Simulation summary

HSE06 gives the (1 0 2) surface of Mg$_2$HgCdS$_4$ in I$\bar{4}$2m, no. 121 (outermost layer Mg$_2$HgCdS$_4$, subsurface Mg$_2$HgCdS$_4$, from the bulk band edges) a VBM depth below vacuum of 6.77 eV.
HSE06 gives the (1 1 0) surface of Cs$_3$BP$_2$ in C2/c, no. 15 (19.8-Å-thick slab) a VBM depth below vacuum of 2.74 eV.
r2SCAN gives CsRbSn$_2$O$_3$ in R$\bar{3}$m, no. 166 an effective mass of electrons of 0.33 mₑ.
r2SCAN+U gives Ce$_2$InBr$_8$ in C2/m, no. 12 a Br 4p orbital occupancy per atom of 5.3 and an occupied Br 4p band center relative to the valence band maximum of -3.24 eV.
r2SCAN gives NaInSi2O6 in C2/c (at 600 K) a 50% thermal conductivity accumulation frequency at 100 nm grain size of 115 cm⁻¹ and a 90% thermal conductivity accumulation frequency at 100 nm grain size of 690 cm⁻¹.
PBEsol gives MgPb2SnS4 in C2/m (remark: without LO-TO splitting) a highest Γ-point phonon frequency of 244 cm⁻¹.
r2SCAN + spin-orbit coupling predicts that CB electrons in antiperovskite Sc$_3$TlC (remark: The undoped crystal's own electrons and holes change the coefficient by 10 μV/K or more up to 10²⁰ per cm³ at 300 K, up to 10²⁰ at 600 K and up to 10²¹ at 900 K, and the second set's often at heavier doping and lower temperature too. Those values, of which some even have their sign reversed, hang on the overlap, and on giving electrons and holes the same relaxation time. r2SCAN can close a real gap. HSE06 gives these bands no gap) has a 600 K Seebeck coefficient when doped to 1e+18 carriers per cubic centimeter of -2 μV K⁻¹, a 600 K Seebeck coefficient when doped to 1e+19 carriers per cubic centimeter of -6 μV K⁻¹, a 600 K Seebeck coefficient when doped to 1e+20 carriers per cubic centimeter of -46 μV K⁻¹ and a 600 K Seebeck coefficient when doped to 1e+21 carriers per cubic centimeter of -109 μV K⁻¹.
LDA gives the (11$\bar{2}$0) surface of Ti$_2$InN in R$\bar{3}$m, no. 166 (9.2-Å-thick slab) a calculated band gap E$_g$ of 0.00 eV. As measured, bulk Ti2InN (Cr2AlC type, P63/mmc) has a band gap of 0 eV (a metal, no gap).
r2SCAN+rVV10 gives Ba$_2$SrPb$_2$Sn$_4$ in Cmmm, no. 65 a total magnetic moment per atom of 0.00 μB per atom.
r2SCAN with HSE06 band edges gives IrS2 in Pnma a p-type limit of E$_F$ − E$_V$ of -0.78 eV and an n-type Fermi-level limit below the conduction band edge of -0.50 eV.
r2SCAN+rVV10 predicts that GdPoAt in Pmmn, no. 59 has a calculated band gap E$_g$ of 1.37 eV.
HSE06 + spin-orbit coupling gives CB electrons in magnesium thioaluminate (MgAl$_2$S$_4$) in Pnma, no. 62 a 300 K Seebeck coefficient when doped to 1e+18 carriers per cubic centimeter of -513 μV K⁻¹, a 300 K Seebeck coefficient when doped to 1e+19 carriers per cubic centimeter of -317 μV K⁻¹ and a 300 K Seebeck coefficient when doped to 1e+20 carriers per cubic centimeter of -137 μV K⁻¹.
r2SCAN predicts that Sr$_3$Pd$_6$PtB$_2$ in R$\bar{3}$m, no. 166 has an enthalpy of formation of -0.64 eV/atom.
RPBE predicts that the (0001) surface of Co$_2$Al$_5$ in P6$_3$/mmc, no. 194 has an E$_{ad}$ of O using RPBE of -1.60 eV, an E$_{ad}$ of N using RPBE of -0.54 eV and a DFT-RPBE ΔΔE_ads(N − O) of 1.059 eV.
r2SCAN predicts that a neutral B interstitial in CaLa2Bi9 in P4/mmm (24-atom cell) has a maximum atomic displacement in the host lattice of 0.315 Å.
Boltzmann equation in r2SCAN+U gives Cu$_2$MoO$_5$ in C2/m, no. 12 (remark: without scattering by spins) a κ$_L$,max/κ$_L$,min (r2SCAN+U, 300 K) of 2.86, a lattice thermal conductivity κ$_l$ along the lowest-conductivity direction, calculated with r²SCAN+U at 300 K of 1.17 W/m-K and an average lattice thermal conductivity at 300 K from the Boltzmann transport equation with r2SCAN+U of 1.99 W/m-K.
r2SCAN+U gives Fe$_9$O$_{10}$ in P$\bar{1}$, no. 2 an effective valence band density of states (300 K) of 9.2e+20 cm^-3, an energy offset ΔE to the next same-spin valence band of 0.02 eV and a magnitude of the VBM offset between spin channels of 0.09 eV.
HSE06 predicts that KUH$_2$Cl$_8$ in P$\bar{1}$, no. 2 has a calculated minimum vertical gap between the valence and conduction bands of 3.77 eV.
r2SCAN gives Ti4Co3 in R-3 a site magnetic moment (max.) of 1.34 Bohr magnetons, a saturation magnetization of 0.44 T, an absolute value of the spin polarization at E$_F$ of 44 % and a FM stabilisation energy against the most favourable competing order of 43 meV per magnetic atom.
r2SCAN gives CaCo3O6 in Cmcm an enthalpy of formation of -1.74 eV/atom.
HSE06 + spin-orbit coupling predicts that holes in TaRhGe in Pnma has a 300 K Seebeck coefficient when doped to 1e+18 carriers per cubic centimeter of 15 μV K⁻¹, a 300 K Seebeck coefficient when doped to 1e+19 carriers per cubic centimeter of 15 μV K⁻¹, a 300 K Seebeck coefficient when doped to 1e+20 carriers per cubic centimeter of 19 μV K⁻¹ and a 300 K Seebeck coefficient when doped to 1e+21 carriers per cubic centimeter of 21 μV K⁻¹.
r2SCAN+U predicts that MnIn$_2$F$_6$ in P$\bar{1}$, no. 2 has a nearest-neighbour bond length d(Mn–F) of 2.02 Å and a nearest-neighbour bond length d(In–F) of 2.11 Å.
r2SCAN predicts that substitutional Br on the O site in O-Al glass (40 at.% Al, balance O) (average over sites) (remark: the same calculation in HSE06 failed its lab check; a learned potential made the glass) has a (+1/0) level relative to the valence band maximum of 4.17 eV, a (0/-1) level relative to the valence band maximum of 3.78 eV and a (+1/-1) level relative to the valence band maximum of 3.97 eV.
PET-OMAD-S (machine-learned potential) predicts that NaLiTa$_2$S$_4$ in P$\bar{3}$m1, no. 164 has a VRH shear modulus G of 51.83 GPa, a VRH Young's modulus of 128.2 GPa, a C$_{11}$ of 178.2 GPa, a C$_{12}$ of 63.43 GPa, a C$_{13}$ of 35.02 GPa and a C$_{33}$ of 126.6 GPa.